Calculated properties

* HfCoRuIn (F-43m): DFT (r2SCAN) Re(ε) at 633 nm 11, ε″(633 nm) 21